r2SCAN+U predicts that Ba3Zr2MoO9 (C2/m, No. 12) has a molar heat capacity at constant volume at 50 K of 64 J/(mol K), a molar heat capacity at constant volume at 100 K of 156 J/(mol K), a molar heat capacity at constant volume at 200 K of 262 J/(mol K), a molar heat capacity at constant volume at 298 K of 309 J/(mol K), a molar heat capacity at constant volume at 600 K of 354 J/(mol K) and a molar heat capacity at constant volume at 1000 K of 366 J/(mol K).
DFT-r2SCAN gives CaRh2Ga2 (P4/nmm) an E_hull of 14 meV/atom, an atomisation energy per atom of 4.49 eV/atom, a DOS(E_F) of 0.33 per eV per atom, a bare electronic specific heat coefficient γ of 3.90 mJ/(mol K²) and a crystallographic density D_x of 7.09 g/cc.
DFT-r2SCAN predicts that Sr3Pd3Al (C2/m) has an E_hull of 28 meV/atom, an atomisation energy per atom of 3.68 eV/atom, a DOS(E_F) of 0.46 per eV per atom, a bare electronic specific heat coefficient γ of 7.56 mJ/(mol K²) and a crystallographic density D_x of 5.61 g/cc.
PBEsol+DMFT at 600 K with a fixed double counting gives Ti3GaC (Cmcm, No. 63) a DMFT magnetic-ion character of the band-edge states (lesser of the two edge values, 0 if there is no gap or a broad band defines it) of 0.00 % and an electronic heat capacity coefficient by DMFT of 9.80 mJ/(mol K²).